Calculated properties

Compound  Space group  System  Theory  Result
Ba₃Au₂Zn₄  C2/m, #12  -  r²SCAN  absorption cross section per unit volume of a small sphere in water from 400 to 700 nm 37 μm²/μm³; absorption cross section per unit volume of a small sphere in water from 700 to 1350 nm 6.1 μm²/μm³
InAlPSb  P4̄m2, #115  on the lattice of GaAlPSb  PET-OMAD-S (machine-learned potential)  compression modulus 92 GPa